DFT results

tetragonal Al1 I1 Ni1 O6 (P42nm) | DFT (r2SCAN) | NN I–O separation 1.88 Å | NN Al–O separation 1.89 Å | NN Ni–O separation 2.01 Å
tetragonal Cr1 Ni9 Si2 (P4/mmm) | DFT (r2SCAN) (remark: metallic, and in good metals electrons carry most of the heat) | bulk/shear modulus ratio 2.13 | vl 6.63 km/s | speed of sound (transverse waves) 3.56 km/s | average elastic wave velocity vm 3.98 km/s | Debye characteristic temperature 540 K | minimum lattice contribution to the thermal conductivity 1.6 W/(m·K)